DFT results

| crystal | theory | remark | result |
|---|---|---|---|
| non-crystalline Si₀.₅₈La₀.₄₂Ox | DFT-HSE06 | a learned potential made the glass | computed E_gap (incl. tail states) 5.740 eV |
| non-crystalline tungsten-oxygen (25 at.% W and 75 at.% O) | DFT-HSE06 | a learned potential made the glass | computed tail-to-tail band gap 3.77 eV |